CoRuAsO6 (space group P-31c) by r²SCAN+U shifted to the HSE06 gap => refractive index extrapolated to infinite wavelength 2.57, clamped-ion dielectric permittivity ε(∞) 6.62, index of refraction at 589 nm 3.16, static electronic birefringence 0.360, 589 nm birefringence 0.731, direct absorption onset at α = 1 μm⁻¹ 1.99 eV
ZrSc4N4 (space group I4/m), (001)-oriented surface by DFT-r2SCAN => work function Φ 2.6 eV